formula & theory & conduction band offset E_c(Zn0.4375Mg0.5625S) − E_c(ZnS0.8125Te0.1875) [eV] & valence band offset E_v(ZnS0.8125Te0.1875) − E_v(Zn0.4375Mg0.5625S) [eV] & calculated energy gap of ZnS0.8125Te0.1875 [eV] & calculated energy gap of Zn0.4375Mg0.5625S [eV] \\
\hline
ZnS0.8125Te0.1875–Zn0.4375Mg0.5625S heterointerface on Zn0.4375Mg0.5625S(001) & HSE06 with spin–orbit coupling & 0.216 & 1.32 & 2.40 & 3.94 \\